compound	method	result
fcc Ni(111) on a rhombohedral KNdS2(0001) substrate	r²SCAN+rVV10	shortest interatomic distance across the interface 3.18 angstrom; dipole potential step across the interface 2.59 eV
tetragonal Hf2Ge(112) on an orthorhombic AlGaN2(010) [wurtzite (10-10)] substrate	r²SCAN+rVV10	shortest interatomic distance across the interface 2.09 angstrom; dipole potential step across the interface -0.342 eV
cubic HfC(100) on a zinc-blende BeTe(110) substrate	r²SCAN+rVV10	shortest interatomic distance across the interface 1.71 angstrom; dipole potential step across the interface -1.27 eV
hexagonal MoC(10-10) on a cubic ZnS(110) substrate	r²SCAN+rVV10	shortest interatomic distance across the interface 1.80 angstrom; dipole potential step across the interface 1.33 eV
hexagonal WN(0001) on a perovskite YScO3(110) substrate	r²SCAN+rVV10	shortest interatomic distance across the interface 1.84 angstrom; dipole potential step across the interface 3.34 eV
fcc Pt(110) on a trigonal GeO2(10-11) substrate, fit 4	r²SCAN+rVV10	shortest interatomic distance across the interface 1.98 angstrom
tetragonal NbP(001) on a fcc Pt(111) substrate	r²SCAN+rVV10	shortest interatomic distance across the interface 2.58 angstrom
β-W(100) on a rhombohedral CaMgC2O6(10-14) substrate	r²SCAN+rVV10	shortest interatomic distance across the interface 2.14 angstrom; dipole potential step across the interface 0.89 eV
P42/mnm CrO2(100) on P63mc CdSe(10-10)	r²SCAN+rVV10	shortest interatomic distance across the interface 2.31 angstrom; dipole potential step across the interface 0.497 eV
tetragonal AgAlSe2(101) on a chalcopyrite MgGeP2(101) substrate, fit 2	r²SCAN+rVV10	shortest interatomic distance across the interface 2.30 angstrom
rhombohedral Bi(0001) on a cubic GaP(111)B substrate	r²SCAN+rVV10	shortest interatomic distance across the interface 2.69 angstrom; dipole potential step across the interface -0.314 eV
AlB2-type YSi2(10-10) on a cubic NaCl(100) substrate	r²SCAN+rVV10	shortest interatomic distance across the interface 3.05 angstrom; dipole potential step across the interface 0.464 eV
I4/mcm Mo2B(101) on P42/mbc PdSe(110)	r²SCAN+rVV10	shortest interatomic distance across the interface 2.01 angstrom
I4/mcm Mo5Si3(100) on P42/mnm ZnSb2O6(100)	r²SCAN+rVV10	shortest interatomic distance across the interface 2.01 angstrom; dipole potential step across the interface -2.07 eV
fcc Pd(111) on an orthorhombic Al2TiO5(010) substrate	r²SCAN+rVV10	shortest interatomic distance across the interface 2.05 angstrom; dipole potential step across the interface -0.0561 eV
hexagonal HfB2(11-20) on a triclinic CaGe2O5(100) substrate	r²SCAN+rVV10	shortest interatomic distance across the interface 1.41 angstrom; dipole potential step across the interface -0.66 eV
orthorhombic PtSi(101) on a C-type Lu2O3(110) substrate	r²SCAN+rVV10	shortest interatomic distance across the interface 1.68 angstrom; dipole potential step across the interface 2.03 eV
tetragonal MoSi2(001) on an orthorhombic CaSO4(010) substrate, fit 4	r²SCAN+rVV10	shortest interatomic distance across the interface 2.08 angstrom; dipole potential step across the interface 0.948 eV
tetragonal FePt(100) on a monoclinic LaTaO4(001) substrate	r²SCAN+rVV10	shortest interatomic distance across the interface 2.02 angstrom; dipole potential step across the interface 1.84 eV
cubic ZrRu(110) on a cubic ZnS(110) substrate	r²SCAN+rVV10	shortest interatomic distance across the interface 2.43 angstrom; dipole potential step across the interface 0.326 eV
hexagonal NbN(10-10) on an orthorhombic SrSnO3(010) substrate	r²SCAN+rVV10	shortest interatomic distance across the interface 2.15 angstrom; dipole potential step across the interface 0.842 eV
I4/mcm CuAl2(110) on Fm-3m Li2O(111)	r²SCAN+rVV10	shortest interatomic distance across the interface 1.81 angstrom; dipole potential step across the interface 2.20 eV
fcc Au(111) on a tetragonal SnO2(100) substrate, fit 3	r²SCAN+rVV10	shortest interatomic distance across the interface 2.28 angstrom; dipole potential step across the interface -1.04 eV
cubic BaF2(110) on a trigonal SiO2(01-11) substrate	r²SCAN+rVV10	shortest interatomic distance across the interface 1.59 angstrom